First-principles data

## CsBrO4 in #141
AFQMC on cohesion (with the RPA's size correction) results
atomisation energy per atom calculated with AFQMC: 2.65 eV atom⁻¹
relative correlation contribution to the cohesive energy: 83 %